{"compound": "BaMn2O4", "space_group": "P21/m", "system": "at 600 K", "method": "r2SCAN+U", "median speed (heat carriers along the worst direction) [km/s]": 2.3, "median lifetime (heat carriers along the worst direction) [ps]": 5.5}
{"compound": "Ni6RuCu", "space_group": "P4/mmm", "method": "r2SCAN meta-GGA", "remark": "metallic, and in good metals electrons carry most of the heat", "bulk over shear modulus": 2.31, "longitudinal sound speed [km/s]": 5.89, "transverse sound speed [km/s]": 3.09, "mean sound speed [km/s]": 3.45, "Debye temperature [K]": 460, "minimum lattice thermal conductivity [W/(m K)]": 1.3}